| Crystal | Space group | Functional | Remark | Total magnetic moment [μB/formula unit] |
|---|---|---|---|---|
| Ti5Si2C3 MAX phase | - | r²SCAN | - | 0.00 |
| monoclinic zirconia | #12 | r²SCAN | - | 0.00 |
| trigonal ZrTiFeCo3 | #164 | GGA-PBE | another spin order may be lower | 2.77 |
| orthorhombic MnCoP | #62 | GGA-PBE | - | 2.91 |
| BaAu2Se2 | I41/amd | r²SCAN | - | 0.00 |
| monoclinic Fe2SbF3 | #5 | r²SCAN+U | - | 0.00 |
| hexagonal UPt2Sn | #194 | WC | other calculations of this phase find no net moment | 1.38 |
| full-Heusler Mn2VAl | - | rVV10 | - | 1.99 |
| monoclinic Co2NiPt8 | #12 | r²SCAN | - | 7.50 |
| cubic ScCo2Sb | #225 | r²SCAN | - | 2.0 |
| triclinic HfTiV2O8 | #1 | HSEsol | another spin order may be lower | 2.00 |
| Tl2CuZnF6 | I4/mmm | r²SCAN+U | - | 0.00 |
| monoclinic Li3Sc(BO3)2 | #5 | r²SCAN | - | 0.00 |
| KSbSeS | Cc | r²SCAN+rVV10 | - | 0.00 |
| hexagonal SrLaPt2Sb2 | #187 | GGA-PBEsol | - | 0.00 |
| tetragonal Mn4Co3Ni | #123 | HSE06 | doubtful: the cell isn't fully relaxed | 20.53 |
| CaFe2O4-type strontium yttrium oxide | - | r²SCAN | - | 0.00 |
| orthorhombic CaMn2N2 | #71 | r²SCAN | - | 0.00 |
| cubic europium(II) hydride | #225 | PBE+SOC | another spin order may be lower | 6.91 |
| hexagonal NbMoC2 | #194 | r²SCAN | - | 0.00 |
| In2SnI4 | Pbam | r²SCAN+rVV10 | - | 0.00 |
| monoclinic HfV2O6 | #12 | r²SCAN+U | - | 0.00 |
| tetragonal FeNi8Ga3 | #123 | r²SCAN | - | 5.05 |
| trigonal CoNi3Cu2 | #156 | BEEF-vdW | another spin order may be lower | 3.20 |
| La6Te2SI6 | P-31m | r²SCAN+rVV10 | - | 0.00 |
| orthorhombic Ba2FeO3 | #71 | LDA | other calculations of this phase find no net moment | 2.93 |
| LuCuTe2 | P63mc | r²SCAN | - | 0.00 |
| monoclinic copper metaborate | #15 | LDA | not the ground state | 0.00 |
| orthorhombic MnCoNi2 | #47 | r²SCAN+rVV10 | - | 0.00 |
| Zn2GaO2N | Cmc21 | HSE06+D3 | - | 0.00 |
| rhombohedral lanthanum gallate | #167 | r²SCANh | - | 0.00 |
| cubic sodium tetraselenophosphate | #217 | r²SCAN | - | 0.00 |